Simulation summary

Crystal; Symmetry; Theory; Result
ScMo; P4/nmm; DFT-r2SCAN; "PDOS(E_F) of scandium 3d orbitals per eV per atom of Sc 0.61; PDOS(E_F) of molybdenum 4d orbitals per eV per atom of Mo 0.49"
Ni-Ir-Sn compound NiIrSn₂; Pmma; DFT-r2SCAN; "PDOS(E_F) of nickel 3d orbitals per eV per atom of Ni 0.52; PDOS(E_F) of iridium 5d orbitals per eV per atom of Ir 0.54; PDOS(E_F) of tin 5s orbitals per eV per atom of Sn 0.054; PDOS(E_F) of tin 5p orbitals per eV per atom of Sn 0.32"